Calculated properties

crystal; space group; functional; Abbe's number; difference in optical absorption threshold between polarizations [eV]; high-frequency dielectric constant ε_∞ in the independent-particle approximation; photovoltaic efficiency limit for an absorber thickness of 500 nm [%]; α at λ = 589 nm [per μm]
scandium tungsten oxide Sc2WO6; P4_2/mnm, tetragonal; r2SCAN with independent particles and HSE06's gap; 22.3; 0.01; 4.83; 0.0; 0.00